Simulation summary

formula & space group & method & result \\
\hline
Sr4CrTa3O12 & Im-3m & r2SCAN+U & mean Bader basin volume (Sr) 16.2 Å³; mean Bader basin volume (Cr) 7.7 Å³; mean Bader basin volume (Ta) 9.3 Å³; mean Bader basin volume (O) 12.9 Å³ \\
Ca2PdIn3 & P63/mmc & r²SCAN & mean Bader basin volume (Ca) 15.4 Å³; mean Bader basin volume (Pd) 27.0 Å³; mean Bader basin volume (In) 28.4 Å³ \\
arsenolamprite (arsenic) & - & r2SCAN+rVV10 & mean Bader basin volume (As) 23.5 Å³ \\
Pt3Ga2S2 & R-3m & r²SCAN & mean Bader basin volume (Pt) 18.8 Å³; mean Bader basin volume (Ga) 14.0 Å³; mean Bader basin volume (S) 18.3 Å³ \\
TaNbRhAu & P4mm & r²SCAN & mean Bader basin volume (Ta) 15.0 Å³; mean Bader basin volume (Nb) 15.3 Å³; mean Bader basin volume (Rh) 17.3 Å³; mean Bader basin volume (Au) 19.8 Å³ \\
Eu2AtBr3 & P63mc & r2SCAN+rVV10 & mean Bader basin volume (Eu) 21.9 Å³; mean Bader basin volume (At) 55.3 Å³; mean Bader basin volume (Br) 41.7 Å³ \\
V4Ru5Pd & P4/mmm & r²SCAN & mean Bader basin volume (V) 9.0 Å³; mean Bader basin volume (Ru) 16.9 Å³; mean Bader basin volume (Pd) 16.4 Å³ \\
Cu2MgSiS4 & I-42m & r²SCAN & mean Bader basin volume (Cu) 13.9 Å³; mean Bader basin volume (Mg) 6.4 Å³; mean Bader basin volume (Si) 6.0 Å³; mean Bader basin volume (S) 27.1 Å³ \\
NbIr5 & Cmmm & r²SCAN & mean Bader basin volume (Nb) 10.8 Å³; mean Bader basin volume (Ir) 15.4 Å³ \\
Cs2TlMoF6 & Fm-3m & r2SCAN+U & mean Bader basin volume (Cs) 36.4 Å³; mean Bader basin volume (Tl) 26.8 Å³; mean Bader basin volume (Mo) 12.5 Å³; mean Bader basin volume (F) 16.2 Å³ \\
Ag6Au2Sb & Immm & r²SCAN & mean Bader basin volume (Ag) 17.0 Å³; mean Bader basin volume (Au) 20.1 Å³; mean Bader basin volume (Sb) 22.3 Å³ \\
TlFeF3 & Cmmm & r2SCAN+U & mean Bader basin volume (Tl) 24.8 Å³; mean Bader basin volume (Fe) 9.4 Å³; mean Bader basin volume (F) 13.0 Å³ \\
Rb3Ac2ScTe6 & C2/m & r2SCAN+rVV10 & mean Bader basin volume (Rb) 30.5 Å³; mean Bader basin volume (Sc) 12.7 Å³; mean Bader basin volume (Ac) 27.6 Å³; mean Bader basin volume (Te) 53.3 Å³ \\
Na2YbCdSb2 & Pmc21 & r2SCAN+rVV10 & mean Bader basin volume (Na) 10.6 Å³; mean Bader basin volume (Yb) 19.1 Å³; mean Bader basin volume (Cd) 25.0 Å³; mean Bader basin volume (Sb) 48.3 Å³ \\
MoNi9In2 & P4/mmm & r²SCAN & mean Bader basin volume (Mo) 12.8 Å³; mean Bader basin volume (Ni) 11.7 Å³; mean Bader basin volume (In) 14.1 Å³ \\
GdNi2SiH & Cmcm & r²SCAN & mean Bader basin volume (Gd) 16.3 Å³; mean Bader basin volume (Ni) 13.6 Å³; mean Bader basin volume (Si) 14.2 Å³; mean Bader basin volume (H) 5.7 Å³ \\